Computed values

| formula | symmetry | method | remark | result |
|---|---|---|---|---|
| orthorhombic CdAs | Pbca | DFT (PBEsol) | - | volume of the conventional unit cell (Z = 8) 371.3 Å³ |
| monoclinic BaAg2SiTe2SSe | Cm | DFT (PBEsol) | - | unit-cell volume 433.2 Å³; number of atoms in the cell 16 |
| triclinic NaNbO3 | P-1 | DFT (r2SCAN) | - | unit cell volume (Z = 4) 295.0 Å³ |
| rhombohedral Zr4Te3SeH4I4 | R3m | r2SCAN+rVV10 | - | volume of the conventional unit cell (hexagonal axes) 1084 Å³; number of atoms in the cell 48 |
| CdZn5S5Se | P3m1 | PET-MAD-S 1.6 (machine-learned potential) | - | cell volume 252.1 Å³; number of formula units Z 1 |
| tetragonal TlSn2Cl5 | I4/mcm | r2SCAN+rVV10 | - | volume of the unit cell (Z = 4) 868.5 Å³ |
| L12 Fe3Ga | - | DFT (r2SCAN) | - | unit cell volume (Z = 1) 48.31 Å³ |
| orthorhombic TaCu2 | Immm | DFT (PBEsol) | - | volume of the unit cell (Z = 2) 81.12 Å³; volume per atom 13.52 Å³ |
| Fe3Ag | Pm-3m | EAM (force field) | - | volume of the unit cell 55.03 Å³; number of formula units Z 1; volume per atom 13.76 Å³ |
| Hf2Co21B6 | Fm-3m | DFT (r2SCAN) | - | unit-cell volume 1166 Å³; number of formula units Z 4 |
| tetragonal In2Ga3AlAs6 | P-4m2 | SG4 | - | conventional cell volume (12 atoms) 292.3 Å³ |
| tetragonal LaY2GaC | P4/mmm | DFT (r2SCAN) | - | volume of the conventional unit cell 123.5 Å³; number of formula units Z 1 |
| monoclinic Na2CO3 | C2/m | hybrid DFT (HSE06) | - | cell volume V (Z = 4) 277.4 Å³; volume per atom 11.56 Å³ |
| tetragonal BeCuSn2As4 | I-4 | PET-MAD-S 1.6 (machine-learned potential) | - | cell volume (16 atoms) 368.5 Å³ |
| rhombohedral K6Au2SeS3 | R3 | DFT (PBEsol) | - | conventional cell volume (hexagonal axes) 1140 Å³; number of formula units Z 3 |
| orthorhombic ordered Cd0.5Mg0.5S0.75Se0.25 | Pmm2 | hybrid DFT (HSE06) | - | conventional cell volume (8 atoms) 199.1 Å³; volume per atom 24.89 Å³ |
| orthorhombic TiRhNiCu | Pmmm | DFT (PBEsol) | - | unit-cell volume 49.68 Å³; number of atoms in the cell 4 |
| trigonal PdHf2S6 | P-3m1 | DFT (r2SCAN) | - | cell volume V 201.2 Å³; number of formula units Z 1; volume per atom 22.35 Å³ |
| orthorhombic Fe2Pt3Al | Pmmm | DFT (r2SCAN) | - | unit-cell volume (Z = 1) 84.24 Å³ |
| tetragonal Cs3Mg2F7 | I4/mmm | r2SCAN+rVV10 | - | cell volume (Z = 2) 395.8 Å³ |
| cubic Lu3Sb5O12 | I-43m | DFT (r2SCAN) | - | unit-cell volume 1214 Å³; number of atoms in the cell 80; volume per atom 15.17 Å³ |
| trigonal SrH2CdO2Cl2 | P3m1 | MACE-MPA-0 (machine-learned potential) | - | unit-cell volume 143.7 Å³; number of formula units Z 1; volume per atom 17.97 Å³ |
| orthorhombic CaHfO3 | Imma | DFT (PBEsol) | - | volume of the unit cell 253.3 Å³; number of atoms in the cell 20 |
| monoclinic CdClI | P2_1/m | DFT (LDA) | - | cell volume V (Z = 2) 177.4 Å³; volume per atom 29.56 Å³ |
| tetragonal CaAuGa6 | P4/mmm | DFT (r2SCAN) | - | unit cell volume 156.0 Å³; number of atoms in the cell 8 |
| Y2MnCoPb2 | P-4m2 | DFT (r2SCAN) | doubtful | unit cell volume (Z = 1) 140.9 Å³ |
| orthorhombic ordered Mo0.5W0.5Au4 | Cmmm | DFT (r2SCAN) | - | conventional cell volume (20 atoms) 340.3 Å³ |
| tetragonal BaV5O8 | P4/m | DFT (PBEsol) | - | unit cell volume (14 atoms) 146.7 Å³ |
| hexagonal ReFeGe | P6_3/mmc | MACE-MPA-0 (machine-learned potential) | - | conventional cell volume 80.11 Å³; number of atoms in the cell 6 |
| BiSbTe3 | R3m | MACE-MPA-0+D3(BJ) (machine-learned potential) | - | unit cell volume (hexagonal axes) 490.9 Å³; number of formula units Z 3 |
| monoclinic ordered ZnMnS1.5Te0.5 | Pm | DFT (LDA) | - | cell volume V 146.9 Å³; number of atoms in the cell 8 |
| TmFe2In | Fm-3m | PBE+U | - | conventional cell volume 278.7 Å³; number of atoms in the cell 16; volume per atom 17.42 Å³ |